r2SCAN gives CaLa2Cu2O6 [I4/mmm] a conventional cell volume of 280.5 Å³ and a number of formula units Z of 2.
r2SCAN predicts that Ir2MnNi6 [P-1] has a conventional cell volume (Z = 1) of 106.4 Å³ and a volume per atom of 11.82 Å³.